DFT results

Within DFT-PBEsol, monoclinic CrZn$_6$Ga$_6$ in No. 12 is found to have a density of states within about 0.4 eV of the Fermi level of 0.412 states/eV per atom, a spin polarisation near the Fermi level of -7.93 % and a largest spin moment on one atom of 2.232 μB.

monoclinic BiCdO$_2$Br in No. 11 was studied in r²SCAN+rVV10, where its mean Bader basin volume (Bi) equals 21.7 Å³, its mean Bader basin volume (Cd) equals 15.9 Å³, its mean Bader basin volume (O) equals 13.7 Å³ and its mean Bader basin volume (Br) equals 33.6 Å³.

Within DFT-r2SCAN, tetragonal CoPt$_{12}$Sn$_3$ in No. 123 is found to have a states at the Fermi level of 0.48 per eV per atom.

Within r²SCAN+rVV10, monoclinic Sr$_5$CaS$_6$ in No. 12 (600 K) is found to have a frequency below which heat is carried (50%) of 53 cm-1 and a frequency below which heat is carried (90%) of 121 cm-1.